* BaPbCr<sub>2</sub>O<sub>8</sub> [C2/m, #12]: DFT-r2SCAN average QTAIM charge of Ba 1.71 e, average QTAIM charge of Pb 1.60 e, average QTAIM charge of Cr 2.18 e, average QTAIM charge of O -0.96 e